| crystal | space group | functional | result |
|---|---|---|---|
| Rh9RuV2 | P4/mmm, tetragonal | r²SCAN | average Bader charge of V 1.29 e; average Bader charge of Ru 0.23 e; average Bader charge of Rh -0.31 e |
| SrYMg2 | P4/mmm | r²SCAN | average Bader charge of Sr 1.14 e; average Bader charge of Y 0.89 e; average Bader charge of Mg -1.02 e |
| Co6Ge4Sc | P-6m2, hexagonal | r²SCAN | average Bader charge of Sc 1.62 e; average Bader charge of Co -0.12 e; average Bader charge of Ge -0.23 e |
| HfTiB4 | P6/mmm | r²SCAN | average Bader charge of Hf 1.65 e; average Bader charge of Ti 1.55 e; average Bader charge of B -0.80 e |
| Ba3Mn2ZrO9 | P63/mmc | r2SCAN+U | average Bader charge of Ba 1.60 e; average Bader charge of Mn 1.98 e; average Bader charge of Zr 2.61 e; average Bader charge of O -1.26 e |
| Ga2MgSeTe3 | P1, triclinic | r2SCAN+rVV10 | average Bader charge of Mg 1.61 e; average Bader charge of Ga 0.79 e; average Bader charge of Te -0.74 e; average Bader charge of Se -0.97 e |
| AlCuTi | Cmcm, orthorhombic | r²SCAN | average Bader charge of Ti 1.01 e; average Bader charge of Cu -1.29 e; average Bader charge of Al 0.27 e |
| GaMnV6 | Pm-3, cubic | r²SCAN | average Bader charge of V 0.37 e; average Bader charge of Mn -1.04 e; average Bader charge of Ga -1.19 e |
| Au4PdSc5 | P4/mmm, tetragonal | r²SCAN | average Bader charge of Sc 1.65 e; average Bader charge of Pd -1.62 e; average Bader charge of Au -1.66 e |
| CuGaRhZr | F-43m, cubic | r²SCAN | average Bader charge of Zr 1.61 e; average Bader charge of Rh -1.28 e; average Bader charge of Cu -0.38 e; average Bader charge of Ga 0.05 e |
| GeMg4Rh | C2/c, monoclinic | r²SCAN | average Bader charge of Mg 1.47 e; average Bader charge of Rh -3.06 e; average Bader charge of Ge -2.84 e |
| CuMn2Zr3 | P4/mmm, tetragonal | r²SCAN | average Bader charge of Zr 0.98 e; average Bader charge of Mn -0.84 e; average Bader charge of Cu -1.25 e |
| Rb2VCl4 | I4/mmm | r2SCAN+U+rVV10 | average Bader charge of Rb 0.87 e; average Bader charge of V 1.45 e; average Bader charge of Cl -0.80 e |
| CGa2Mn6N | Fm-3m, cubic | r²SCAN | average Bader charge of Mn 0.72 e; average Bader charge of Ga -0.51 e; average Bader charge of C -1.64 e; average Bader charge of N -1.68 e |
| AcBS3 | Pna2_1, orthorhombic | r²SCAN | average Bader charge of Ac 2.14 e; average Bader charge of B 1.76 e; average Bader charge of S -1.30 e |
| (NH4)3KCu2Cl8·4H2O | P-4, tetragonal | r2SCAN+U+rVV10 | average Bader charge of K 0.87 e; average Bader charge of Cu 1.18 e; average Bader charge of O -1.23 e; average Bader charge of N -1.15 e; average Bader charge of H 0.54 e; average Bader charge of Cl -0.71 e |
| La3MgPd2 | P4/mmm, tetragonal | r²SCAN | average Bader charge of La 1.17 e; average Bader charge of Mg -0.46 e; average Bader charge of Pd -1.52 e |
| Al2MgSc | P4/mmm, tetragonal | r²SCAN | average Bader charge of Sc 1.26 e; average Bader charge of Mg 1.47 e; average Bader charge of Al -1.36 e |
| Cl6CoMoRb | C2, monoclinic | r2SCAN+U+rVV10 | average Bader charge of Rb 0.89 e; average Bader charge of Co 1.28 e; average Bader charge of Mo 1.76 e; average Bader charge of Cl -0.66 e |
| Zr3NiRhPtAl3 | P-6 | r²SCAN | average Bader charge of Zr 1.62 e; average Bader charge of Ni -2.99 e; average Bader charge of Rh -2.49 e; average Bader charge of Pt -2.78 e; average Bader charge of Al 1.14 e |
| Cr3Mo5 | Cmmm, orthorhombic | r²SCAN | average Bader charge of Mo -0.13 e; average Bader charge of Cr 0.22 e |
| MgZnIn2F6 | Fm-3m | r²SCAN | average Bader charge of Mg 1.80 e; average Bader charge of Zn 1.52 e; average Bader charge of In 0.95 e; average Bader charge of F -0.87 e |
| As2RuZr6 | P-62m, hexagonal | r²SCAN | average Bader charge of Zr 1.02 e; average Bader charge of Ru -2.39 e; average Bader charge of As -1.87 e |
| O8P2SrTi | C2/c, monoclinic | r²SCAN | average Bader charge of Sr 1.72 e; average Bader charge of Ti 2.45 e; average Bader charge of P 3.89 e; average Bader charge of O -1.49 e |
| Y7AuS5 | Cmcm | r²SCAN | average Bader charge of Y 1.61 e; average Bader charge of Au -2.67 e; average Bader charge of S -1.73 e |
| AlLiPt2 | I4/mmm, tetragonal | r²SCAN | average Bader charge of Li 0.85 e; average Bader charge of Pt -1.51 e; average Bader charge of Al 2.18 e |
| AgCoF4 | P-1, triclinic | r2SCAN+U | average Bader charge of Ag 0.90 e; average Bader charge of Co 1.92 e; average Bader charge of F -0.71 e |
| Cu4MoPd5 | P4/mmm, tetragonal | r²SCAN | average Bader charge of Mo 0.74 e; average Bader charge of Pd -0.33 e; average Bader charge of Cu 0.23 e |
| SrN2Br2 | C2/m | r2SCAN+rVV10 | average Bader charge of Sr 1.59 e; average Bader charge of N -0.01 e; average Bader charge of Br -0.79 e |
| AuP2Sc | P4/nmm, tetragonal | r²SCAN | average Bader charge of Sc 1.68 e; average Bader charge of Au -0.16 e; average Bader charge of P -0.76 e |
| C34H28CaN2O8P2 | C2 | r2SCAN+rVV10 | average Bader charge of Ca 1.66 e; average Bader charge of C 0.10 e; average Bader charge of P 3.86 e; average Bader charge of O -1.48 e; average Bader charge of N -1.34 e; average Bader charge of H 0.07 e |
| AgMg8Pd2 | Cm, monoclinic | r²SCAN | average Bader charge of Mg 1.42 e; average Bader charge of Pd -4.01 e; average Bader charge of Ag -3.31 e |